Calculated properties

CrB-type YGe (space group Cmcm), +1.6% biaxial strain in the (001) plane, other dimensions held; rSCAN; density of states within about 0.2 eV of the Fermi level: 0.458 states/eV per atom; mean Fermi velocity: 4.961 10⁵ m/s; energy relative to the unstrained cell: 7.328 meV/atom; mean in-plane stress, positive in tension: 3.125 GPa
AgOsF6 (space group R-3); r²SCAN; nearest neighbours (Os–F): 1.89 Å; nearest neighbours (Ag–F): 2.42 Å
MgZr(PO4)2·4H2O (space group P-1); r²SCAN; mean electron mass: 2.20 m_e
Cu2BeSnTe4 (space group I-4); r2SCAN+SOC (remark: The undoped crystal's own electrons and holes change the coefficient by 10 μV/K or more up to 10¹⁸ per cm³ at 300 K, up to 10¹⁹ at 600 K and up to 10²⁰ at 900 K, and the second set's often at heavier doping and lower temperature too. Those values, of which some even have their sign reversed, hang on the gap, and on giving electrons and holes the same relaxation time. r2SCAN usually makes a gap too narrow. HSE06 gives these bands a gap of 0.57 eV); undoped conductivity over relaxation time (300 K): 0.15 ×10¹⁸ per Ω m s; undoped conductivity over relaxation time (600 K): 1.3 ×10¹⁸ per Ω m s; undoped conductivity over relaxation time (900 K): 3.5 ×10¹⁸ per Ω m s
Zn2OS (space group I-42d); r²SCAN; volume: 15.3 Å³/atom
TaNb2MoS8 (space group Pmm2); r2SCAN+D3(BJ); lattice constant a: 3.292 Å; lattice constant b: 12.20 Å; lattice constant c: 5.711 Å; density: 5.207 g/cm³; mean distance to the nearest neighbour: 2.443 Å; shortest distance from S to its first shell of neighbours: 2.426 Å
interface of Al0.875Ga0.125As0.5625P0.4375 with Ge grown on GaAs(110); HSE06+SOC (remark: this method failed a lab check: barrier for electrons); electron barrier from the first layer into the second: 0.045 eV
Li2PdRh2O6 (space group C2/m); r2SCAN shifted to the HSE06 gap; calculated onset above band gap: 0.05 eV; onset of direct absorption at 10 per μm: 2.37 eV; direct absorption at 589 nm: 5.0 per μm; efficiency of an ideal solar cell 0.5 μm thick by direct absorption: 22.1 %